Simulation summary

Crystal	Symmetry	Method	Result
Mg2Ni3O8	P63mc, no. 186	r2SCAN+U	cell volume V 252.7 Å³; number of formula units Z 2
Ti4Ni3Pd9	Amm2	r²SCAN	cell volume V (32 atoms) 447.0 Å³
ZnMg3SeTe2S	Pm, no. 6	r²SCAN	cell volume V (8 atoms) 221.3 Å³
BiCuInSe4	R3m, no. 160	r2SCAN+rVV10	cell volume V (hexagonal axes, 42 atoms) 1043 Å³
ilmenite ZnSnO3	-	rigid-ion Morse (force field)	cell volume V (hexagonal axes, 30 atoms) 336.6 Å³; volume per atom 11.22 Å³
KLuZnTe3	Cmcm, no. 63	r2SCAN+rVV10	cell volume V 757.2 Å³; number of atoms in the cell 24
Ni2GaBi2	P-3m1, no. 164	r²SCAN	cell volume V (Z = 1) 107.6 Å³
C15 LaRu2	Fd-3m	optPBE-vdW	cell volume V 463.1 Å³; number of atoms in the cell 24
ordered SnS0.5Se0.5	R-3m, no. 166	optB88-vdW	cell volume V (hexagonal axes, 12 atoms) 316.1 Å³
Na2AuGaF6	C2/m, no. 12	DFT-LDA	cell volume V (20 atoms) 257.1 Å³
Ba4Nb3O10	I4/mmm, no. 139	r²SCAN	cell volume V (34 atoms) 501.5 Å³
SrSnGeBr6	P42nm	r2SCAN+rVV10	cell volume V 623.2 Å³; number of atoms in the cell 18; volume per atom 34.62 Å³